Calculated properties

Task: estimate the MN15-L result for Mn3Co4Pt [P-4m2] (remark: doubtful; another spin order may be lower).
Answer: magnetic moment per formula unit 2.78 μB

Q: What does r2SCAN meta-GGA give for Tl2SrCu2F7 [I4/mmm]?
A: The magnetic moment per formula unit is 1.00 μB.

Q: What does r2SCAN+rVV10 give for CsAgMoS4 [I-4]?
A: The magnetic moment per formula unit is 0.00 μB.

Task: estimate the AM05 result for WRh2Co [Ama2] (remark: another spin order may be lower).
Answer: magnetic moment per formula unit 0.52 μB

Q: What does r2SCAN meta-GGA give for Ti2VB2 [P4/mbm]?
A: The magnetic moment per formula unit is 0.00 μB.

Task: estimate the r2SCAN+U result for Al2O3 [C2/m].
Answer: magnetic moment per formula unit 0.00 μB

Task: estimate the r2SCAN meta-GGA result for BaAgCu3Se3 [Cmcm].
Answer: magnetic moment per formula unit 0.00 μB

Task: estimate the DFT-LDA result for MnFe [Pm-3m] (remark: other calculations of this phase find no net moment).
Answer: magnetic moment per formula unit 2.88 μB

Task: estimate the DFT-LDA result for BaFe2S4 [P6_322].
Answer: magnetic moment per formula unit 0.00 μB

Task: estimate the r2SCAN meta-GGA result for Cu2Te [P6/mmm].
Answer: magnetic moment per formula unit 0.00 μB

Task: estimate the HISS result for Fe4IrAl5 [P4/mmm] (remark: doubtful: the run may have ended in a false, metastable or unconverged electronic or spin state; another spin order may be lower).
Answer: magnetic moment per formula unit 7.55 μB

Task: estimate the DFT (PBE) result for Sr2HfRuO6 [I4/m].
Answer: magnetic moment per formula unit 2.00 μB

Task: estimate the r2SCAN meta-GGA result for LiSc2O3 [Cmmm].
Answer: magnetic moment per formula unit 0.00 μB

Task: estimate the r2SCAN meta-GGA result for NaHf3N4 [Pm-3m].
Answer: magnetic moment per formula unit 0.00 μB

Q: What does DFT (PBEsol) give for NiFe [P4mm] (remark: another spin order may be lower)?
A: The magnetic moment per formula unit is 3.24 μB.

Task: estimate the r2SCAN meta-GGA result for RbMgPO4 [Pna2_1].
Answer: magnetic moment per formula unit 0.00 μB